Simulation summary

Cd2InAlSb2Te2 (C2, no. 5) was studied in r2SCAN+rVV10, where its net moment per formula unit equals 0.00 μB. Within DFT-r2SCAN, K3TlAl4Te8 (Cc, no. 9) is found to have a net moment per formula unit of 0.00 μB. BaFe2(P2O7)2 (P-1, no. 2) was studied in r2SCAN+U, where its net moment per formula unit equals 0.00 μB. Within DFT-r2SCAN, SrMgIn2O5 (P2_1, no. 4) is found to have a net moment per formula unit of 0.00 μB. Ag4(SO4)Se (P213) was studied in DFT-r2SCAN, where its net moment per formula unit equals 0.00 μB. Within DFT-HSE06, CaIr2O6 (P-31m, no. 162) (remark: other calculations of this phase find no net moment) is found to have a net moment per formula unit of 4.00 μB. μ-Nb6Co7 (R-3m, no. 166) was studied in DFT-PBEsol (remark: other calculations of this phase find no net moment), where its net moment per formula unit equals 0.99 μB. Within DFT-r2SCAN, Ba2SrSb2 (P3m1) is found to have a net moment per formula unit of 0.00 μB. Within DFT-r2SCAN, Sc5MnRh6 (Immm) is found to have a net moment per formula unit of 4.59 μB. Within DFT-r2SCAN, CaTe3O8 (C2/c, no. 15) is found to have a net moment per formula unit of 0.00 μB. Zr2TiAuN (P4/mmm, no. 123) was studied in DFT-r2SCAN (remark: other calculations of this phase find no net moment), where its net moment per formula unit equals 1.06 μB. Within r2SCAN+rVV10, SrLuCuCoO5 (P4mm) is found to have a net moment per formula unit of 0.00 μB. Within r2SCAN+U, Sr3NiInO6 (C2/c, no. 15) is found to have a net moment per formula unit of 1.00 μB. Within r2SCAN+rVV10, CdSnAs2 (R-3m, no. 166) is found to have a net moment per formula unit of 0.00 μB. C12H14MnN4O14 (P-1, no. 2) was studied in BEEF-vdW, where its net moment per formula unit equals 5.00 μB. Ba2ScGeO3 (P4/nmm, no. 129) was studied in r2SCAN+rVV10, where its net moment per formula unit equals 0.00 μB. Ba4PuRu3O12 (R-3m, no. 166) was studied in DFT-r2SCAN, where its net moment per formula unit equals 0.00 μB. Within DFT-r2SCAN, RhPdAg4 (Pmmm) (remark: another spin order may be lower) is found to have a net moment per formula unit of 0.79 μB. Ba2CrF6 (Cmce, no. 64) was studied in r2SCAN0, where its net moment per formula unit equals 4.00 μB. Within r2SCAN+U, Fe2V4O13 (P21/c) is found to have a net moment per formula unit of 0.00 μB. YbVO4 (I41/amd) was studied in SOGGA (remark: 4f moments left out), where its net moment per formula unit equals 0.00 μB. CaHfGe2S6 (R3, no. 146) was studied in DFT-r2SCAN, where its net moment per formula unit equals 0.00 μB. LiIr (P6_3/mmc, no. 194) was studied in r2SCAN+rVV10, where its net moment per formula unit equals 0.00 μB. Hf2NS2 (R-3m, no. 166) was studied in DFT-r2SCAN, where its net moment per formula unit equals 0.00 μB.